{"compound": "monoclinic BaSrLa2I10", "space_group": "C2", "method": "B3LYP", "remark": "doubtful: it includes the strain energy of another functional's geometry", "energy of mixing from BaLaI5 and SrLaI5 in the C2/c structure [meV/atom]": 1.254}